With r2SCAN meta-GGA, we obtain for RbYbO2 (R-3m, No. 166) a magnitude of e²qQ/h at the O site of 0.379 MHz and a max. NQR freq. (O) of 0.114 MHz.

With r2SCAN meta-GGA, we obtain for Na3HoSi2O7 (P63/m) a 5d orbital population per Ho atom (occupied states) of 1.2, a barycentre of the filled part of the Ho 5d band referenced to the valence band edge Ev of -2.52 eV, a 3p orbital population per Si atom (occupied states) of 0.9, a barycentre of the filled part of the Si 3p band referenced to the valence band edge Ev of -3.48 eV, a 2p orbital population per O atom (occupied states) of 5.2 and a barycentre of the filled part of the O 2p band referenced to the valence band edge Ev of -1.91 eV.

Calculations on HfAuIn (F-43m, No. 216) with r2SCAN meta-GGA yield a theoretical lowest direct bandgap of 1.04 eV and a theoretical Eg^SOC of 0.42 eV.

Calculations on VSn2 (Fddd, No. 70) with r2SCAN meta-GGA yield a maximum local magnetic moment of 1.93 μ_B, a volume magnetization μ0M of 0.00 T, an unsigned degree of spin polarisation at EF of 0.00 % and an energy gain of the FM state over the most stable alternative spin configuration of -74 meV per magnetic atom.

With r2SCAN-L, we obtain for PdCo3GeSi3 (R3) a density of electronic states g(E) within roughly 0.2 eV on either side of the Fermi level of 0.449 states/eV per atom.

With r2SCAN meta-GGA, we obtain for CuMnScSe3 (P2_1/m, No. 11) an E_hull of 81 meV per atom, an atomization energy per atom of 4.22 eV/atom and a crystal density of 5.50 g/cm3.

With r2SCAN meta-GGA, we obtain for K3CeF8 (Pm-3m, No. 221) a Vzz at the K nucleus of 2.09 ×10²¹ V/m², a η of the EFG at K of 0.00, a magnitude of e²qQ/h at the K site of 3.04 MHz, a max. NQR freq. (K) of 1.52 MHz, a Vzz at the Ce nucleus of 0.00 ×10²¹ V/m² and a Vzz at the F nucleus of 0.83 ×10²¹ V/m².

Calculations on YRh2Sn (Fm-3m, No. 225) with r2SCAN meta-GGA yield a small-sphere absorption in water over the 400–700 nm range of 14 μm²/μm³ and a small-sphere absorption in water over the 700–1350 nm range of 5.5 μm²/μm³.

With HSE06 hybrid DFT, we obtain for chlorine replacing oxygen (Cl_O) in BaAl2(P2O7)2 (P-1, No. 2) (site 2i at 0.07 0.68 0.26) a trap level Et − Ev (+/-) of 4.14 eV and a trap depth Ec − Et (+/-) of 3.33 eV.

Calculations on ZnMn3O6 (P2_1/c, No. 14) with r2SCAN+U yield an E_hull of 90 meV per atom and a crystal density of 5.37 g/cm3.

Calculations on InGaPAs (R3m, No. 160) (-3% biaxial strain in the (0001) plane) with HSE06 hybrid DFT yield a min. optical phonon freq. at Γ (imag. as negative) of 43.83 cm-1.

With r2SCAN meta-GGA, we obtain for Cu substituting for Au in FrKAu4P2 (I-4m2) (1 in 16) a lattice constant c of 14.07 Å, a mean distance between the dopant and its 2 nearest neighbours of 2.171 Å and a relative change in volume per atom of -1.471 %.